AlHfSi (space group Cmcm) / r²SCAN / unscreened intraband plasma energy: 4.93 eV / minimum principal-axis bare plasma energy ħω_p,min: 4.43 eV / lowest volume plasmon energy E<sub>p</sub>: 18.14 eV / solar absorptance α<sub>s</sub> (opaque): 42 % / fraction of daylight transmitted by a 10-nm-thick film: 18 % / bandwidth of hyperbolic dispersion: 0.00 eV